DFT results

DFT-PBEsol predicts that tetragonal BiTl (#87) has a unit cell volume of 499.2 Å³ and a number of atoms in the cell of 16.

DFT-r2SCAN gives trigonal Fe3Mn2V4 (#164) a unit-cell volume (Z = 1) of 115.9 Å³.

MACE-MPA-0 (machine-learned potential) predicts that cubic HfSrBaGeO6 (#216) has a unit cell volume (Z = 4) of 522.8 Å³ and a volume per atom of 13.07 Å³.

DFT-r2SCAN predicts that orthorhombic SnPbBaO4 (#63) has a volume of the unit cell of 441.9 Å³, a number of atoms in the cell of 28 and a volume per atom of 15.78 Å³.

r2SCAN+rVV10 gives monoclinic CdBiS2Br (#12) a unit cell volume of 495.6 Å³, a number of formula units Z of 4 and a volume per atom of 24.78 Å³.

r2SCAN+U predicts that cubic PdNiRb2Cl6 (#225) has a unit cell volume (Z = 4) of 960.0 Å³.

DFT-PBEsol predicts that trigonal GaInAs2 (#156) has a conventional cell volume of 101.6 Å³, a number of formula units Z of 1 and a volume per atom of 25.40 Å³.

SevenNet-0 (machine-learned potential) gives Co3NiCu (R3m) a unit cell volume (hexagonal axes) of 166.7 Å³ and a number of atoms in the cell of 15.